Simulation summary

Calculations on Cs2CuF6Pb (I4/mmm) with r2SCAN+U yield a mean Bader basin volume (Cs) of 32.2 Å³, a mean Bader basin volume (Pb) of 20.3 Å³, a mean Bader basin volume (Cu) of 9.2 Å³ and a mean Bader basin volume (F) of 14.8 Å³.

With r2SCAN+rVV10, we obtain for ZnMn2O8 (P-3) an electron mass (in the ab plane) of 2.0 m_e and an electron mass (along c) of 2.1 m_e.

With r2SCAN+U, we obtain for KNiTc2O8 (C2/m) a plasma frequency of 0.56 eV, a rms Fermi velocity of 0.97 ×10⁵ m/s, a resistivity times mean free path of 161 ×10⁻¹⁶ Ω m², a lowest plasma frequency of 0.24 eV, a highest plasma frequency of 0.82 eV and a resistivity times mean free path along best axis of 83.1 ×10⁻¹⁶ Ω m².

Calculations on CdCoMnSi (P4mm) (biaxially strained by +1.2% in the (100) plane) with PBEsol yield a density of states within about 0.2 eV of the Fermi level of 0.398 states/eV per atom, a mean Fermi velocity of 4.148 10⁵ m/s, a spin polarisation near the Fermi level of -1.34 %, a largest spin moment on one atom of 2.482 μB, an energy relative to the unstrained cell of 3.299 meV/atom and a mean in-plane stress, positive in tension of 3.358 GPa.

With r²SCAN, we obtain for BaO6 (Pbca) a mean Bader basin volume (Ba) of 24.0 Å³ and a mean Bader basin volume (O) of 14.1 Å³.

Calculations on CaS3Ti (Pnma) with r²SCAN yield a field gradient Vzz (Ca) of -1.62 ×10²¹ V/m², a field gradient's asymmetry (Ca) of 0.27, a quadrupole coupling size (Ca) of 1.60 MHz, a highest NQR line (Ca) of 0.341 MHz, a field gradient Vzz (Ti) of 1.09 ×10²¹ V/m² and a field gradient's asymmetry (Ti) of 0.36.

Calculations on Al2Mg2Te5 (P-3m1) with r2SCAN+rVV10 yield a density of 4.58 g/cm³, an energy above competing phases of 32 meV/atom and a cohesive energy of 3.36 eV/atom.

With r²SCAN, we obtain for Ba2FeNi3P8 (P-4m2) a density of 5.095 g/cm³, a mean distance to the nearest neighbour of 2.353 Å, a lattice constant a of 6.566 Å, a lattice constant c of 5.704 Å and a mean distance from the Fe site to its 4 nearest neighbours of 2.195 Å.

With LDA, we obtain for Mo3Nb (Immm) a density of states within about 0.4 eV of the Fermi level of 0.537 states/eV per atom.

Calculations on C16H16N6 (P21/c) with HSE06 yield a calculated least direct gap of 1.91 eV and a calculated band gap with spin-orbit coupling of 1.43 eV.

With r²SCAN, we obtain for Ni4CuAl3 (P4/mmm) a colour CIELAB (L*) of 77, a colour CIELAB (a*) of 3, a colour CIELAB (b*) of 9 and a colour CIELAB (C*) of 9.

With r2SCAN+rVV10, we obtain for the (100) face of spinel Lu2MgSe4 (remark: may be polar) a surface energy of 0.9 J/m2.

With rev-vdW-DF2, we obtain for ReS2Se6Sn3 (P3m1) (remark: doubtful: the average over energy may be far from the value at the Fermi level itself, and can even change the other way) a density of states within about 0.4 eV of the Fermi level of 0.362 states/eV per atom.

Calculations on AuH4Rb (C2/c) with r²SCAN yield a nearest neighbours (Au–H) of 1.63 Å and a nearest neighbours (Rb–H) of 2.96 Å.

Calculations on Ba2MnOS5Sr (I4mm) with HSE06 yield a largest spin moment on one atom of 2.948 μB.

With r²SCAN, we obtain for CoRh3Ir12 (P4/mmm) a calculated band gap of 0.0 eV.

With r²SCAN, we obtain for Bi2LaNa3S6 (C2/m) a mean Bader basin volume (Na) of 9.6 Å³, a mean Bader basin volume (La) of 21.1 Å³, a mean Bader basin volume (Bi) of 21.9 Å³ and a mean Bader basin volume (S) of 33.3 Å³.

With r2SCAN+rVV10 with HSE06 band edges, we obtain for Ti3Al(0001) deposited on K2Te(111) (remark: this method failed a lab check: a barrier's change between two metals on one substrate) an electron barrier of -0.224 eV and a hole barrier of 3.01 eV.

Calculations on vanadium replacing Tb in FSTb (P4/nmm) with r2SCAN with HSE06 band edges yield a unpaired electrons outside 4f shells (charge +2) of 0.00, a unpaired electrons outside 4f shells (charge +1) of 1, a unpaired electrons outside 4f shells (charge 0) of 2 and a unpaired electrons outside 4f shells (charge -1) of 3.

Calculations on S(N) in N2W (Fd-3m) (μi fixed by the host's decomposition phases) with r2SCAN with HSE06 band edges (remark: further charges may be stable) yield a formation energy with Fermi level at valence band top (charge +1) of -0.52 eV and a formation energy with Fermi level at valence band top (charge 0) of 0.85 eV.

Calculations on MgHg4Se5 (I-4m2) with r2SCAN+rVV10 yield a states at the Fermi level of 0.002 per eV per atom.

Calculations on BiGd6O12 (R-3) with HSE06 yield a calculated gap of one spin of 3.84 eV.

Calculations on Ag2Au2BaCa (P-3m1) with r²SCAN yield a states at the Fermi level of 0.30 per eV per atom.

Calculations on Ca2RhZn (P21/m) with r²SCAN yield a shear modulus of 23.1 GPa, a Young's modulus of 59.0 GPa, a Poisson ratio of 0.28, a density of 4.31 g/cm³, a hydrostatic bulk modulus of 43.8 GPa and a universal anisotropy index of 0.23.

Calculations on CdCu2GeSe4 (Pc) with r2SCAN shifted to the HSE06 gap yield a calculated onset above band gap of 0.04 eV, an onset of direct absorption at 10 per μm of 1.88 eV, a direct absorption at 589 nm of 16 per μm and an efficiency of an ideal solar cell 0.5 μm thick by direct absorption of 28.8 %.

Calculations on the (100) surface of Mg3Hg2Se5 (I-4m2) (4.3 Å film) with PET-OMAD-S (machine-learned potential) yield a surface energy of 0.3 J/m2.

With r2SCAN+rVV10, we obtain for As2Sb3SeY6 (C2/m) an elastic constant (C11) of 169 GPa, an elastic constant (C12) of 25.9 GPa, an elastic constant (C13) of 27.6 GPa, an elastic constant (C22) of 135 GPa, an elastic constant (C23) of 62.4 GPa and an elastic constant (C33) of 133 GPa.

Calculations on ordered Be2Hf0.75Zr0.25 (Fmmm) with PBEsol yield a longitudinal speed of sound in a polycrystal of 5.991 km/s, a transverse speed of sound in a polycrystal of 3.731 km/s and an elastic Debye temperature of 521.2 K.

Calculations on Mg2Pd5GaSi2 (P4/mbm) with r²SCAN yield a quadrupole coupling size (Ga) of 3.94 MHz, a highest NQR line (Ga) of 1.97 MHz, a field gradient Vzz (Si) of -1.07 ×10²¹ V/m² and a field gradient's asymmetry (Si) of 0.07.

With r²SCAN, we obtain for HfIrRuSc (F-43m) an electrons per atom (filled shells, Sc 3d) of 1.8, a band centre from the Fermi level (filled shells, Sc 3d) of -3.05 eV, an electrons per atom (filled shells, Hf 5d) of 2.9, a band centre from the Fermi level (filled shells, Hf 5d) of -3.34 eV, an electrons per atom (filled shells, Ru 4d) of 7.5 and a band centre from the Fermi level (filled shells, Ru 4d) of -2.73 eV.

With HSE06, we obtain for Ba2Ag2ZnO2Te2 (I4/mmm) (on the lattice of Ba2Ag2ZnO2Se2) a calculated band gap of 1.3 eV.

With r²SCAN, we obtain for N3PTh3 (R-3) a field gradient Vzz (Th) of 46.5 ×10²¹ V/m², a field gradient's asymmetry (Th) of 0.40, a quadrupole coupling size (Th) of 3498 MHz, a highest NQR line (Th) of 1019 MHz, a field gradient Vzz (P) of 0.24 ×10²¹ V/m² and a field gradient's asymmetry (P) of 0.00.